Ca3Ag8Al [R3m] by r²SCAN => formation energy from the elements -0.18 eV/atom